Computed values

Q: What does r²SCAN+rVV10 shifted to the HSE06 gap give for triclinic PdC<sub>8</sub>O<sub>2</sub>N<sub>2</sub>H<sub>10</sub>I<sub>2</sub> [#2]?
A: The static refractive index n(0) is 1.87, the electronic contribution to the dielectric constant is 3.50, the refractive index at a wavelength of 589 nm is 1.93, the Δn(λ → ∞) is 0.165, the refractive-index anisotropy at 589 nm is 0.224 and the Abbe number (ν<sub>d</sub>) is 18.

Task: estimate the r²SCAN+rVV10 shifted to the HSE06 gap result for CH8BN [Pnma].
Answer: static refractive index n(0) 1.54, electronic contribution to the dielectric constant 2.37, refractive index at a wavelength of 589 nm 1.55, Δn(λ → ∞) 0.036, refractive-index anisotropy at 589 nm 0.039 and Abbe number (ν<sub>d</sub>) 62

Task: estimate the r²SCAN+rVV10 shifted to the HSE06 gap result for tetragonal C<sub>17</sub>H<sub>16</sub>N<sub>2</sub> [#80].
Answer: static refractive index n(0) 1.73, electronic contribution to the dielectric constant 2.98, refractive index at a wavelength of 589 nm 1.77, Δn(λ → ∞) 0.181, refractive-index anisotropy at 589 nm 0.214 and Abbe number (ν<sub>d</sub>) 21

Q: What does r²SCAN shifted to the HSE06 gap+SOC give for rhombohedral Bi2 Ca1 O6 Te1 [#146]?
A: The static refractive index n(0) is 2.31, the electronic contribution to the dielectric constant is 5.34, the refractive index at a wavelength of 589 nm is 2.44, the Δn(λ → ∞) is 0.146, the refractive-index anisotropy at 589 nm is 0.186 and the Abbe number (ν<sub>d</sub>) is 12.